{"formula": "ScPdAs", "sg": "F4̄3m", "xc": "the relaxation of a second structure type (r²SCAN)", "change in DFT band gap on transformation to the ZrBeSi-type structure [eV]": -0.55, "ΔV/V0 (original phase → ZrBeSi-type) [%]": -5.2}